Simulation summary

ordered WGe₀.₅Si₁.₅ in P4mm was studied in r2SCAN, where its E_form equals -0.18 eV/atom.
tetragonal MnO₄V₂ in I4₁/a (u: 6.4, double counting: following, kelvin: 600) was studied in PBEsol+DMFT at 600 K with U = 6.4 eV, where its magnetic-ion share of the DMFT DOS at the gap edge where that share is smaller (0 if gapless or if a wide band sets the gap) equals 85 %.
Within r²SCAN, potassium-doped SnO with a dopant concentration of 10^17 cm⁻³, grown at 400 °C and anion share 1 (remark: in holes, at the solubility limit) is found to have a log10 of the doping limit per cubic centimeter of 19.35.
Ca3La3Sb4 in Cmmm was studied in r2SCAN, where its E_form equals -1.23 eV/atom.